Calculated properties

compound & symmetry & theory & mean atomic volume [Å³/atom] \\
\hline
chalcopyrite InAuTe$_{2}$ & - & MS1 & 32.7 \\
BaSrY2S5 & P21/m & r2SCAN & 26.9 \\
Ti4AsSiN2 & P-6m2 & HSE06 & 12.4 \\
Co2Pd & I4/mmm & r2SCAN & 12.3 \\